[r²SCAN] hexagonal yttrium rhodium arsenide YRhAs (P-62m): unscreened free-carrier plasma energy ħω_p = 2.85 eV, smallest eigenvalue of the unscreened plasma frequency tensor = 2.28 eV, lowest bulk plasmon energy = 17.59 eV, solar energy absorption of an opaque layer = 54 %, luminous transmittance T_lum for a 10 nm thin film = 31 %, width of the energy range where the principal components of Re ε differ in sign = 0.00 eV
[r²SCAN] SrCuAuGe2 (I-4m2): unscreened free-carrier plasma energy ħω_p = 5.68 eV, smallest eigenvalue of the unscreened plasma frequency tensor = 5.11 eV, lowest bulk plasmon energy = 13.77 eV, solar energy absorption of an opaque layer = 45 %, luminous transmittance T_lum for a 10 nm thin film = 37 %, width of the energy range where the principal components of Re ε differ in sign = 0.00 eV
[r²SCAN] Ba3Ga2Si3 (Cmcm): unscreened free-carrier plasma energy ħω_p = 2.45 eV, smallest eigenvalue of the unscreened plasma frequency tensor = 1.90 eV, lowest bulk plasmon energy = 11.12 eV, solar energy absorption of an opaque layer = 54 %, luminous transmittance T_lum for a 10 nm thin film = 36 %, width of the energy range where the principal components of Re ε differ in sign = 0.00 eV
[r²SCAN] perovskite-type SmRh3B: unscreened free-carrier plasma energy ħω_p = 3.72 eV, lowest bulk plasmon energy = 7.64 eV, solar energy absorption of an opaque layer = 48 %, luminous transmittance T_lum for a 10 nm thin film = 16 %, ⟨ε_2^inter⟩ (800–2500 nm) = 14
[r²SCAN] Co5Al4Si (P4/mmm): unscreened free-carrier plasma energy ħω_p = 4.21 eV, smallest eigenvalue of the unscreened plasma frequency tensor = 3.90 eV, solar energy absorption of an opaque layer = 49 %, luminous transmittance T_lum for a 10 nm thin film = 34 %, ⟨ε_2^inter⟩ (800–2500 nm) = 21
[r²SCAN] Sr3LaAl8 (R3m): unscreened free-carrier plasma energy ħω_p = 4.04 eV, smallest eigenvalue of the unscreened plasma frequency tensor = 3.76 eV, lowest bulk plasmon energy = 12.68 eV, plasmonic figure of merit −ε′/ε″ at 633 nm = 0.34, solar energy absorption of an opaque layer = 36 %, luminous transmittance T_lum for a 10 nm thin film = 23 %
[r²SCAN] orthorhombic intermetallic In12Ga3Sn (Pmmm): unscreened free-carrier plasma energy ħω_p = 9.03 eV, smallest eigenvalue of the unscreened plasma frequency tensor = 8.90 eV, lowest bulk plasmon energy = 11.54 eV, plasmonic figure of merit −ε′/ε″ at 633 nm = 2.3, solar energy absorption of an opaque layer = 11 %, luminous transmittance T_lum for a 10 nm thin film = 13 %
[r²SCAN] tetragonal intermetallic LaCu4Ga8 (I4/mmm): unscreened free-carrier plasma energy ħω_p = 5.38 eV, smallest eigenvalue of the unscreened plasma frequency tensor = 5.27 eV, lowest bulk plasmon energy = 14.25 eV, plasmonic figure of merit −ε′/ε″ at 633 nm = 0.52, solar energy absorption of an opaque layer = 27 %, luminous transmittance T_lum for a 10 nm thin film = 13 %
[r²SCAN] CoFeS4 (P2/m): unscreened free-carrier plasma energy ħω_p = 2.18 eV, smallest eigenvalue of the unscreened plasma frequency tensor = 1.86 eV, lowest bulk plasmon energy = 22.98 eV, solar energy absorption of an opaque layer = 61 %, luminous transmittance T_lum for a 10 nm thin film = 34 %, width of the energy range where the principal components of Re ε differ in sign = 0.00 eV
[r²SCAN] rhombohedral intermetallic Sc2NiCu3 (R-3m): unscreened free-carrier plasma energy ħω_p = 4.59 eV, smallest eigenvalue of the unscreened plasma frequency tensor = 3.59 eV, lowest bulk plasmon energy = 12.97 eV, plasmonic figure of merit −ε′/ε″ at 633 nm = 0.33, solar energy absorption of an opaque layer = 37 %, luminous transmittance T_lum for a 10 nm thin film = 28 %
[r2SCAN+rVV10] monoclinic BaAu2SbAs (P21/m): unscreened free-carrier plasma energy ħω_p = 3.73 eV, smallest eigenvalue of the unscreened plasma frequency tensor = 2.50 eV, lowest bulk plasmon energy = 11.70 eV, solar energy absorption of an opaque layer = 48 %, luminous transmittance T_lum for a 10 nm thin film = 35 %, width of the energy range where the principal components of Re ε differ in sign = 0.00 eV
[r²SCAN] orthorhombic intermetallic Ca3Mg11 (Immm): unscreened free-carrier plasma energy ħω_p = 4.40 eV, smallest eigenvalue of the unscreened plasma frequency tensor = 4.17 eV, lowest bulk plasmon energy = 10.00 eV, plasmonic figure of merit −ε′/ε″ at 633 nm = 1.6, solar energy absorption of an opaque layer = 20 %, luminous transmittance T_lum for a 10 nm thin film = 34 %
[r²SCAN] BaPdCu (P-6m2): unscreened free-carrier plasma energy ħω_p = 4.13 eV, smallest eigenvalue of the unscreened plasma frequency tensor = 2.91 eV, lowest bulk plasmon energy = 6.55 eV, interband transition threshold = 0.39 eV, solar energy absorption of an opaque layer = 54 %, luminous transmittance T_lum for a 10 nm thin film = 33 %
[r²SCAN] tetragonal intermetallic Ca2Pt4AgGa3 (P-4m2): unscreened free-carrier plasma energy ħω_p = 4.33 eV, smallest eigenvalue of the unscreened plasma frequency tensor = 4.13 eV, lowest bulk plasmon energy = 11.35 eV, plasmonic figure of merit −ε′/ε″ at 633 nm = 0.43, solar energy absorption of an opaque layer = 36 %, luminous transmittance T_lum for a 10 nm thin film = 29 %
[r²SCAN] tetragonal intermetallic SrYAu (P4/nmm): unscreened free-carrier plasma energy ħω_p = 2.77 eV, smallest eigenvalue of the unscreened plasma frequency tensor = 1.90 eV, lowest bulk plasmon energy = 6.12 eV, plasmonic figure of merit −ε′/ε″ at 633 nm = 0.28, solar energy absorption of an opaque layer = 50 %, luminous transmittance T_lum for a 10 nm thin film = 43 %
[r²SCAN] CuZn2MnS4 (I-42m): unscreened free-carrier plasma energy ħω_p = 2.32 eV, smallest eigenvalue of the unscreened plasma frequency tensor = 1.80 eV, lowest bulk plasmon energy = 1.42 eV, width of the transparent region above the plasmon frequency = 1.43 eV, solar energy absorption of an opaque layer = 74 %, luminous transmittance T_lum for a 10 nm thin film = 89 %
[r²SCAN] rhombohedral intermetallic Mg4Pd2CuAu (R-3m): unscreened free-carrier plasma energy ħω_p = 7.84 eV, smallest eigenvalue of the unscreened plasma frequency tensor = 7.78 eV, lowest bulk plasmon energy = 14.19 eV, plasmonic figure of merit −ε′/ε″ at 633 nm = 1.7, solar energy absorption of an opaque layer = 19 %, luminous transmittance T_lum for a 10 nm thin film = 37 %
[r²SCAN] Rh3In2Se2 (R-3m): unscreened free-carrier plasma energy ħω_p = 2.98 eV, smallest eigenvalue of the unscreened plasma frequency tensor = 2.84 eV, lowest bulk plasmon energy = 14.44 eV, interband transition threshold = 0.39 eV, solar energy absorption of an opaque layer = 51 %, luminous transmittance T_lum for a 10 nm thin film = 32 %
[r²SCAN] ScHfFeRu (F-43m): unscreened free-carrier plasma energy ħω_p = 4.12 eV, lowest bulk plasmon energy = 12.04 eV, solar energy absorption of an opaque layer = 46 %, luminous transmittance T_lum for a 10 nm thin film = 25 %, ⟨ε_2^inter⟩ (800–2500 nm) = 26
[r2SCAN+rVV10] Ba2MgRh (R3m): unscreened free-carrier plasma energy ħω_p = 2.46 eV, smallest eigenvalue of the unscreened plasma frequency tensor = 2.28 eV, lowest bulk plasmon energy = 6.29 eV, plasmonic figure of merit −ε′/ε″ at 633 nm = 0.07, solar energy absorption of an opaque layer = 48 %, luminous transmittance T_lum for a 10 nm thin film = 34 %
[r²SCAN] hexagonal intermetallic Mg15Sn (P-6m2): unscreened free-carrier plasma energy ħω_p = 5.43 eV, lowest bulk plasmon energy = 11.26 eV, plasmonic figure of merit −ε′/ε″ at 633 nm = 2.4, solar energy absorption of an opaque layer = 12 %, luminous transmittance T_lum for a 10 nm thin film = 21 %, width of the energy range where the principal components of Re ε differ in sign = 0.00 eV
[r²SCAN] tetragonal intermetallic Mg3PtAg2 (P4/mmm): unscreened free-carrier plasma energy ħω_p = 7.54 eV, smallest eigenvalue of the unscreened plasma frequency tensor = 6.81 eV, lowest bulk plasmon energy = 7.70 eV, plasmonic figure of merit −ε′/ε″ at 633 nm = 1.5, solar energy absorption of an opaque layer = 18 %, luminous transmittance T_lum for a 10 nm thin film = 31 %
[r²SCAN] tetragonal strontium tungsten nitride Sr3W2N6 (I4/mmm): unscreened free-carrier plasma energy ħω_p = 2.13 eV, smallest eigenvalue of the unscreened plasma frequency tensor = 0.07 eV, lowest bulk plasmon energy = 0.77 eV, interband transition threshold = 1.04 eV, width of the transparent region above the plasmon frequency = 0.28 eV, solar energy absorption of an opaque layer = 71 %
[r²SCAN] hexagonal intermetallic Hf3CoCu2Al3 (P-62m): unscreened free-carrier plasma energy ħω_p = 3.00 eV, smallest eigenvalue of the unscreened plasma frequency tensor = 2.59 eV, lowest bulk plasmon energy = 16.34 eV, plasmonic figure of merit −ε′/ε″ at 633 nm = 0.02, solar energy absorption of an opaque layer = 45 %, luminous transmittance T_lum for a 10 nm thin film = 24 %